Computed values

At the DFT-PBE level, ScZrZn2 (Fm-3m) shows a D_calc of 5.94 g/cm³, a signed distance to the hull of all other phases (positive above) of 24 meV/atom, an E_coh per atom of 3.44 eV per atom and a density of states at the Fermi level of 1.01 per eV per atom.
As measured, Li2O (Fm-3m) has a density of 2013 kg/m³, or 2.013 g/cm³ (298 K) and a cohesive energy of 3.99 eV per atom (atomization enthalpy at 298 K, from measured heats, thermochemical cycle). According to DFT-r2SCAN, hexagonal lithia (P63/mmc) has a D_calc of 2.17 g/cm³, a signed distance to the hull of all other phases (positive above) of 192 meV/atom and an E_coh per atom of 3.79 eV per atom.